DFT results

[r2SCAN] Fe5Pt4 (#139): plasma frequency = 5.09 eV, rms Fermi velocity = 6.22 ×10⁵ m/s, resistivity times mean free path = 14.5 ×10⁻¹⁶ Ω m², lowest plasma frequency = 4.70 eV, highest plasma frequency = 5.27 eV, resistivity times mean free path along best axis = 13.7 ×10⁻¹⁶ Ω m²